First-principles data

- Al4GaIn3Ba2 (space group P-4m2, tetragonal): DFT-r2SCAN V/N 25.8 Å^3/atom
- VHf6As2 (space group P-62m, hexagonal): DFT-r2SCAN V/N 19.2 Å^3/atom